Calculated properties

[HSEsol] BaS4SbY in Pnma, No. 62: formation energy = -1.66 eV per atom
[HSE06+SOC] C2O6Ti in P2_1/c, No. 14, free holes: Seebeck coefficient at 300 K (doping 1e+18 per cm³) = 628 μV/K, Seebeck coefficient at 300 K (doping 1e+19 per cm³) = 432 μV/K, Seebeck coefficient at 300 K (doping 1e+20 per cm³) = 253 μV/K, Seebeck coefficient at 300 K (doping 1e+21 per cm³) = 135 μV/K